DFT results

[r2SCAN] NbNi4B2 in Cmmm: small-sphere absorption in water over the 400–700 nm range = 15 μm²/μm³, small-sphere absorption in water over the 700–1350 nm range = 4.2 μm²/μm³
[r2SCAN+rVV10] triclinic TlAg2HfCl8 in P-1, no. 2: net spin moment = 0.0 Bohr magnetons per atom